At the r²SCAN level, Ca4In3Ge (P4/mmm, no. 123) shows an ε_2^inter(3 eV) of 8.5 and an ε_2^inter(5 eV) of 4.3.

At the r²SCAN level, Ba2Sr3Zn7 (P-62m) shows a net spin moment of 0.0 μB per atom.

According to r2SCAN+rVV10, P63/mmc BN(0001) on R-3c Ga2O3(0001) has a work of separation of 0.552 J/m2, a shortest film–substrate distance of 2.53 angstrom and an interface dipole of -1.44 eV.

According to r²SCAN, SrSc2F8 (C2/m, no. 12) has an absolute value of eQV_zz/h at the scandium nucleus of 9.17 MHz and a maximum scandium nuclear quadrupole resonance (NQR) frequency of 1.96 MHz.

At the PBEsol level, VCoSi2 (P4/nmm, no. 129) shows a N(E) within ~0.4 eV of E_F of 0.711 states/eV per atom and a highest Γ-point phonon frequency of the simulation cell of 424.3 cm^-1.

At the r²SCAN level, the 119Sn Mössbauer spectrum of Ga14AlSn (P4/mmm, no. 123) shows a Sn IS vs. CaSnO3 or SnO2 of 2.58 mm/s, a Sn Mössbauer ΔE_Q of -0.49 mm/s, a V_zz at the Sn nucleus of 5.86 ×10²¹ V/m² and an electric field gradient asymmetry η at the tin nucleus of 0.00.

At the r²SCAN level, MgHf4InC2 (P-6m2) shows a real part of the dielectric function at 633 nm of 2.9 and an imaginary part of the dielectric function at 633 nm of 14.

At the PBEsol level, HfTiAl4 (F-43m, no. 216) shows a N(E) within ~0.2 eV of E_F of 0.392 states/eV per atom, a VRH shear modulus G of 97.90 GPa, a Young's modulus E in the Hill approximation of 231.3 GPa, a c11 of 259.8 GPa, a c12 of 51.54 GPa and a c44 of 93.96 GPa.

According to r2SCAN+D3(BJ)-ATM, Cs2CaZn2S4 (C2/m, no. 12) (uniaxially strained by +2% along [010]) (remark: doubtful) has a CBM effective mass of 0.51 mₑ.

According to r2SCAN with HSE06 band edges, an As-on-Zn antisite defect in SrZn2As2 (P-3m1, no. 164) (remark: further charges may be stable) has a ZPL energy for hole capture by the -1 charge state of 0.60 eV, a lattice relaxation energy for hole capture by the -1 charge state of 0.40 eV, a mean phonon energy E_ph for capture of a hole by the -1 charge state of 11 meV, a lower-bound Huang-Rhys factor for capture of a hole by the defect with charge -1 of 35.3 and a classical nonradiative hole-trapping barrier (defect charge -1 before capture) of 0.03 eV.

According to r²SCAN, ScSnO2F (P4mm, no. 99) has a CBM effective mass of 0.38 mₑ.

According to r2SCAN+rVV10, Np2Cl8F (P-1) has a minimum Np–F interatomic distance of 2.27 angstrom and a minimum Np–Cl interatomic distance of 2.47 angstrom.

According to r2SCAN+rVV10, a film of cubic ZrN(100) on cubic PtSn2(111) has a work of separation of 1.33 J/m2, a shortest film–substrate distance of 3.00 angstrom and a work function difference (ZrN minus PtSn2) of -2.12 eV.

According to r²SCAN, BaPd4Ga6 (P-6m2, no. 187) (remark: metallic, and in good metals electrons carry most of the heat) has a B/G of 2.80, a speed of sound (longitudinal) of 4.26 km/s, a shear wave velocity of 2.09 km/s, an average elastic wave velocity v_m of 2.35 km/s, a Debye temperature T_D of 268 K and a κ_min of 0.69 W/(m·K).

According to HSE06, Sr6SnPbNF (F-43m, no. 216) (remark: without LO-TO splitting) has a top zone-centre optical mode of 376 cm^-1.

At the PBEsol level, HfSi (Fm-3m) shows a N(E) within ~0.2 eV of E_F of 0.278 states/eV per atom, an average electron speed at the Fermi level of 4.311 10⁵ m/s, a VRH shear modulus G of 46.44 GPa, a Young's modulus E in the Hill approximation of 124.3 GPa, an energy relative to the Pnma phase of 299.2 meV/atom and a Poisson's ratio (Hill) of 0.338.

At the HSE06 level, K2Be(SO4)2·2H2O (P21/c) shows a calculated smallest valence-to-conduction band separation at the same k-point of 7.23 eV and a bandgap calculated with spin–orbit coupling (SOC) of 7.23 eV.

According to PBEsol+DMFT, Co7Sn (Fm-3m, no. 225) (uniaxial ε_[110] = +2.4%, ε_⊥ = 0) has a maximum long-time d-shell magnetic moment in the paramagnetic phase of 0.999 Bohr magnetons, a largest instantaneous d-shell magnetic moment of 1.718 Bohr magnetons and a quasi-particle mass in units of the bare band mass of 2.259.

According to HSE06, La3CoO6 (Cmc21, no. 36) has a max. abs. magnetic moment per Co atom (within atomic spheres) of 2.85 Bohr magnetons and a max. abs. magnetic moment per O atom (within atomic spheres) of 0.26 Bohr magnetons.

According to a dielectric-dependent hybrid + SOC, a β-(Al0.25Ga0.75)2O3/β-AlGaO3 heterostructure (substrate: β-AlGaO3(010)) (remark: this method failed a lab check: barrier for holes) has a VBO (β-(Al0.25Ga0.75)2O3 − β-AlGaO3) of 0.087 eV.

At the r²SCAN level, PON (Cc, no. 9) shows a r2SCAN E_g w/o SOC of 5.33 eV.

According to r²SCAN, a neutral Ti-site vacancy in TiSi2-type TiGe2 (μ_Ti at the Ti-rich limit) has a ΔE_f without atomic relaxation of 3.44 eV and a change in net magnetisation of 0.0 Bohr magnetons.

According to r²SCAN, Hf3C (Immm, no. 71) (at the lattice parameters of Ti3C) has a ⟨d_NN⟩ of 2.120 angstrom and a mean Hf-site bond distance (CN = 2) of 2.131 angstrom.

According to r2SCAN+rVV10 with HSE06 band edges, a monoclinic CuAl(10-1) contact on rhombohedral NaYS2(0001), fit 2 (remark: this method failed a lab check: a barrier's change between two metals on one substrate) has an n-SBH of 0.705 eV and a p-SBH of 2.48 eV.

According to r²SCAN, U2RhC2 (I4/mmm, no. 139) has a density of states at the Fermi level with spin-orbit coupling of 1.13 per eV per atom.

According to r2SCAN+rVV10 with HSE06 band edges, a hexagonal NiAs(10-10) contact on spinel ZnAl2S4(110) (remark: this method failed a lab check: a barrier's change between two metals on one substrate) has an n-SBH of 1.25 eV and a p-SBH of 2.17 eV.

According to r2SCAN+rVV10, C8H5KO4 (Pca21) has an in-plane effective electron mass m*_e,∥ of 3.8 mₑ, a m*_DOS (electrons) of 8.8 mₑ, an effective density of states for electrons at room temperature of 6.6e+20 cm⁻³, a ΔE to next CB of 0.00 eV, a hole effective mass of 15 mₑ and an in-plane effective mass of holes of 11 mₑ.

According to r²SCAN, Sc2HfNi (Cmcm, no. 63) has a minimum Hf–Ni interatomic distance of 2.58 angstrom and a minimum Sc–Ni interatomic distance of 2.63 angstrom.

At the r2SCAN with HSE06 band edges level, F on O's site in KErO2 (R-3m) (in the growth that favours it most) (remark: further charges may be stable) shows a defect formation enthalpy with the Fermi energy at midgap of -0.02 eV.

According to r²SCAN, Nb2Mo8Ga (C2/m, no. 12) has a real part of the dielectric function at 633 nm of -3.1 and an imaginary part of the dielectric function at 633 nm of 34.

According to r²SCAN, the (001) surface of RbIF (I4/mmm, no. 139) (10.3-Å-thick slab) has a WF of 7.0 eV.

At the r2SCAN with HSE06 band edges level, substitutional Zn on the Mg site in rock-salt MgS (Fm-3m, no. 225) shows an E_ZPL (electron capture, initial charge +1) of 3.65 eV.